DFT results

Compound	Space group	Case	Method	Result
GaPtBa2	R3m, no. 160	-	r²SCAN+rVV10	net magnetic moment μ 0.19 μ_B/atom
polar orthorhombic hafnium dioxide	Pca2_1, no. 29	pair made of an Al-for-Hf substitution and an O monovacancy (Al(Hf)–V(O))	PBE0	transition level ε(2+/+) measured from the VBM 1.04 eV; transition level ε(+/0) measured from the VBM 4.50 eV; transition level ε(0/-) measured from the VBM 4.81 eV
dicalcium stannate	Pbca, no. 61	(0 0 1) surface	r²SCAN	surface energy 0.97 J/m²
Rh4TaTi5	P4/mmm, no. 123	-	r²SCAN	ħω_p (intraband, unscreened) 4.48 eV; lowest principal unscreened plasma frequency 2.01 eV; lowest plasmon excitation energy 11.96 eV; absorptance averaged over the solar spectrum in the opaque limit 40 %; visible light transmittance of a 10 nm film 28 %; bandwidth of hyperbolic dispersion 0.00 eV
CsEuCl3	Pm-3m	-	r²SCAN+rVV10	nearest-neighbour Eu–Cl distance 2.79 Å; nearest-neighbour Cs–Cl distance 3.95 Å
KAuF6	R-3m	-	r²SCAN	r2SCAN-calculated gap in the absence of spin-orbit effects 2.71 eV
kesterite CZGS	-	Ge monovacancy (V(Ge))	HSE	transition level ε(2+/+) measured from the VBM 0.09 eV; transition level ε(2+/+) measured down from the CBM 1.82 eV; transition level ε(-/2-) measured from the VBM 1.22 eV; transition level ε(-/2-) measured down from the CBM 0.68 eV; transition level ε(2-/3-) measured from the VBM 1.56 eV; transition level ε(2-/3-) measured down from the CBM 0.34 eV
GaGe2Sb	I-42d	-	r²SCAN	frequency of the lowest Γ-point optical mode (negative values denote imaginary frequencies) 64.72 cm-1
Y8C3OSe3	R-3m, no. 166	-	r²SCAN	interband imaginary permittivity ε″ at 0.5 eV 28; interband imaginary permittivity ε″ at 0.75 eV 14; interband imaginary permittivity ε″ at 1 eV 4.7; interband imaginary permittivity ε″ at 1.25 eV 4.4; interband imaginary permittivity ε″ at 1.5 eV 2.9; interband imaginary permittivity ε″ at 2 eV 6.8
Sn3GaSc2	I4_1/amd, no. 141	(0 0 1) surface, t_film = 7.5 Å	HSE	work function φ 4.31 eV
V5B6	Cmmm, no. 65	-	GGA-PBEsol	density of states within about 0.4 eV of the Fermi energy 0.371 states/eV per atom
LiBa3SbO6	R-3c	-	r²SCAN	cV(298 K) 0.364 kJ/(kg K)